Calculated properties

Nb5Se4 (I4/m, tetragonal), point defect Al_Nb (7-fold site), substitution level 1/15 by PBEsol => energy of substitution 1.40 eV
P4/nmm BiOI(001) on Fd-3m ZnAl2O4(100) by r2SCAN+rVV10 with HSE06 band edges => valence band offset of the film with respect to the substrate 1.37 eV, conduction band offset of the film with respect to the substrate -2.65 eV
SbTe3 (P4/mmm), (111) surface by r2SCAN+rVV10 (remark: perhaps lowered by a distortion) => surface energy γ 0.29 J m⁻²
CuNi15Zn4 (P4/mmm, tetragonal) by r2SCAN => local magnetic moment on Cu 0.06 Bohr magnetons
Cs3RbTe2 (P-4m2), +1.5% biaxial strain in the (001) plane, other dimensions held by HSE06 (remark: without LO-TO splitting) => highest-frequency Γ mode without LO–TO splitting 73 cm⁻¹
monolayer MoTeS stacked on monolayer PtSeTe by r2SCAN+rVV10 with HSE06 band edges (remark: unreliable, as it has next to no gap) => conduction band offset of the top layer with respect to the bottom layer -0.840 eV
N6Sc5Y (C2/m, monoclinic), point defect Zr_Y by HSE06 (remark: further charges may be stable) => E(+/0) - E_VBM 0.95 eV, E_CBM - E(+/0) 0.00 eV
PrCuO2 (R-3m), electrons by r2SCAN with spin–orbit coupling => (S²σ/τ)_max at T = 300 K 12 ×10¹⁰ W/(m K² s), (S²σ/τ)_max at T = 600 K 32 ×10¹⁰ W/(m K² s), (S²σ/τ)_max at T = 900 K 55 ×10¹⁰ W/(m K² s)
TaW3Mo2 (Cmm2) by HISS => computed bandgap energy 0.00 eV
α-germanium, point defect K_Ge by DD-RSH-CAM (remark: further charges may be stable) => E(0/−) - E_VBM 0.01 eV, E_CBM - E(0/−) 0.68 eV
CoCu2Hf2IrSc2 (P-4m2, tetragonal) by LDA => density of electronic states g(E) within roughly 0.4 eV on either side of the Fermi level 0.736 states/eV per atom
pseudowollastonite-type strontium metagermanate by Boltzmann equation in r2SCAN => r2SCAN BTE coherent share of κ_lat at 300 K 18.00 %, lattice thermal conductivity anisotropy ratio κ_max/κ_min at 300 K (BTE, r2SCAN) 1.47, lattice contribution to the thermal conductivity along the least conducting axis at 300 K, calculated by solving the BTE with the r²SCAN functional 1.90 W/m·K, mean fractional phonon linewidth at T = 300 K from r²SCAN Boltzmann transport calculations 3.90 %, mean κ_lat at T = 300 K obtained by solving the phonon Boltzmann equation with r2SCAN force constants 2.21 W/m·K
AlBaGaTe4 (P4/nbm, tetragonal), point defect H_i, in the growth limit that most favours this defect by r2SCAN+rVV10 with HSE06 band edges => defect formation energy with EF halfway between the VBM and CBM 1.71 eV
AuIn2O8Pu (C2/m, monoclinic) by r2SCAN => average volume per atom 13.4 A^3/atom
NbS2Se2W (P-6m2, hexagonal) by HSE06+D3(BJ) => lowest Γ-point phonon frequency excluding acoustic modes (imaginary reported as negative) 31.02 cm⁻¹
potassium lead hexanitronickelate(II) (K2PbNi(NO2)6) (Fm-3, cubic) by r2SCAN+U => total magnetic moment per atom 0.09 μ_B/atom
Fe5Si3 (Cmmm), no spin by r2SCAN => E_f -0.02 eV/atom; vs lab value: Fe5Si3 (P63/mcm): formation enthalpy -245 kJ/mol (298 K)
a-Hf–Sr–O (22.5 at.% Hf, 16.3 at.% Sr and 61.2 at.% O) by r2SCAN+rVV10 (remark: a learned potential made the glass) => harmonic vibrational heat capacity per unit mass at 100 K 0.147 J g⁻¹ K⁻¹, harmonic vibrational heat capacity per unit mass at 150 K 0.209 J g⁻¹ K⁻¹, harmonic vibrational heat capacity per unit mass at 200 K 0.254 J g⁻¹ K⁻¹, harmonic vibrational heat capacity per unit mass at 250 K 0.287 J g⁻¹ K⁻¹, harmonic vibrational heat capacity per unit mass at 300 K 0.310 J g⁻¹ K⁻¹, harmonic vibrational heat capacity per unit mass at 400 K 0.339 J g⁻¹ K⁻¹
B3Be3MgO18P3Ti (P-6c2, hexagonal) by HSE06 => average volume per atom 10.4 A^3/atom
Ge2SeTe2 (Cmc2_1, orthorhombic) by r2SCAN+rVV10 => computed bandgap energy 0.00 eV
BNi8P2 (C2/m, monoclinic) by r2SCAN => stiffness matrix element C44 85.4 GPa, stiffness matrix element C55 41.9 GPa, stiffness matrix element C66 50.7 GPa, stiffness matrix element C15 -29.5 GPa, stiffness matrix element C25 23.1 GPa, stiffness matrix element C35 4.0 GPa
ZnAl2GeN4 (I-42m) by GW (G0W0 from r2SCAN) => computed bandgap energy 4.63 eV
ZnH4O2Br2 (C2/m) by r2SCAN => lowest Γ-point phonon frequency excluding acoustic modes (imaginary reported as negative) -106.5 cm⁻¹, one-third of the trace of the high-frequency dielectric tensor 3.037, orientationally averaged refractive index in the long-wavelength limit 1.743
FLiO6SrTa2 (Imma, orthorhombic) by r2SCAN => effective mass of electrons along the crystallographic a axis 0.66 mₑ, electron mass parallel to the c-axis 0.76 mₑ, electron effective mass along [010] 1.4 mₑ
La6Pd13Cd4 (Im-3m) by r2SCAN => ħω_p (intraband, unscreened) 2.61 eV, position of the lowest plasmon resonance 10.77 eV, percentage of solar radiation absorbed by an opaque slab 46 %, visible light transmittance of a 10 nm film 26 %, average interband dielectric loss factor ε″ over the 800–2500 nm band 35
Ba4GaSn3 (Pmm2, orthorhombic) by r2SCAN => local magnetic moment on Ga 0.10 Bohr magnetons
Au2InZr3 (P4/mmm, tetragonal) by r2SCAN => modulus of rigidity (G) 39.6 GPa, Young's modulus 107 GPa, lateral contraction ratio ν 0.34, ρ 10.6 g/cm^3, inverse volume compressibility 111 GPa
Al5As2BiP2 (R3m, rhombohedral), biaxial ε∥ = -1%, (0001) plane by PBEsol => lowest Γ-point phonon frequency excluding acoustic modes (imaginary reported as negative) 31.53 cm⁻¹
tin sesquiselenide (Sn2Se3) (Pnma, orthorhombic) by r2SCAN+rVV10 => total magnetic moment per atom 0.00 μ_B/atom
AgIn2AsTe2 (I-4m2) by r2SCAN+rVV10 => electron effective mass in the ab plane 0.029 mₑ, electron mass parallel to the c-axis 0.053 mₑ
Cu9Si2Sr (I4_1/amd, tetragonal) by r2SCAN => Re(ε) at 633 nm -8.5, ε2 at 633 nm 11
AlGeV6 (Pm-3, cubic) by r2SCAN => computed bandgap energy 0.00 eV